Calculated properties

Y₃MnAl₃Si₂ [P6̄2m, no. 189]
functional: PBEsol
remark: other calculations of this phase find no net moment
total magnetization: 1.90 μB per formula unit

LiIrPd3CdZn2 [Cmme]
functional: r2SCAN
total magnetization: 0.00 μB per formula unit

Ta₅Ni₆Sn₆ [Cm, no. 8]
functional: r2SCAN
total magnetization: 0.00 μB per formula unit

SbVO4 [P21/c]
functional: HISS
remark: not the ground state
total magnetization: 2.00 μB per formula unit

V₂O₅ [P4̄m2, no. 115]
functional: r2SCAN
total magnetization: 0.00 μB per formula unit

MnPtNi4 [P2/m]
functional: HSE06
remark: another spin order may be lower
total magnetization: 7.95 μB per formula unit

ZnGaAl₂ [R3̄m, no. 166]
functional: r2SCAN+rVV10
total magnetization: 0.00 μB per formula unit

1T-NiTe₂ [P3̄m1, no. 164]
functional: HSE06+D3
remark: D3 may have made this false
total magnetization: 0.41 μB per formula unit